At the r2SCAN+rVV10 level, C4H12N2O8P2Zn2 in P-1 shows a G of 20.3 GPa, a Young's modulus (Y) of 51.1 GPa, a Poisson's ratio of 0.26, a mass density of 2.63 g/cm3, a bulk modulus −V(∂P/∂V) of 31.0 GPa and a universal elastic anisotropy (A<sub>U</sub>) of 1.3.
At the r²SCAN level, Y<sub>6</sub>SbAs<sub>2</sub>S<sub>3</sub> in C2/m shows a G of 54.5 GPa, a Young's modulus (Y) of 134 GPa, a Poisson's ratio of 0.23, a mass density of 5.25 g/cm3, a bulk modulus −V(∂P/∂V) of 83.2 GPa and a universal elastic anisotropy (A<sub>U</sub>) of 0.71.
According to r2SCAN+rVV10, Y6IrBi2 in P-62m has a G of 29.4 GPa, a Young's modulus (Y) of 76.9 GPa, a Poisson's ratio of 0.31, a mass density of 7.55 g/cm3, a bulk modulus −V(∂P/∂V) of 67.2 GPa and a universal elastic anisotropy (A<sub>U</sub>) of 0.95.
At the r²SCAN level, Ba<sub>2</sub>CaCu<sub>2</sub>ZnO<sub>6</sub> in P4/mmm shows a G of 34.7 GPa, a Young's modulus (Y) of 92.0 GPa, a Poisson's ratio of 0.33, a mass density of 5.40 g/cm3, a bulk modulus −V(∂P/∂V) of 84.8 GPa and a universal elastic anisotropy (A<sub>U</sub>) of 3.4.
At the r²SCAN level, Cd<sub>2</sub>GeP<sub>4</sub> in Pnma shows a G of 28.3 GPa, a Young's modulus (Y) of 73.7 GPa, a Poisson's ratio of 0.30, a mass density of 4.56 g/cm3, a bulk modulus −V(∂P/∂V) of 60.8 GPa and a universal elastic anisotropy (A<sub>U</sub>) of 0.36.
At the r²SCAN level, Mo<sub>3</sub>C<sub>2</sub> in R-3c shows a G of 105 GPa and a Young's modulus (Y) of 283 GPa.
At the r2SCAN+U level, ordered Ba<sub>0.5</sub>Sr<sub>0.5</sub>Fe<sub>2</sub>O<sub>4</sub> in Cmc2<sub>1</sub> shows a G of 34.4 GPa, a Young's modulus (Y) of 89.7 GPa, a Poisson's ratio of 0.30, a mass density of 4.61 g/cm3, a bulk modulus −V(∂P/∂V) of 73.9 GPa and a universal elastic anisotropy (A<sub>U</sub>) of 0.15.
Experiment gives IrSbS (P213) a density of 10.5 g/cm³ (tolovkite, calculated from X-ray cell). At the r²SCAN level, tolovkite (IrSbS) in P2<sub>1</sub>3 shows a G of 97.0 GPa, a Young's modulus (Y) of 240 GPa, a Poisson's ratio of 0.24, a mass density of 10.3 g/cm3, a bulk modulus −V(∂P/∂V) of 151 GPa and a universal elastic anisotropy (A<sub>U</sub>) of 0.20.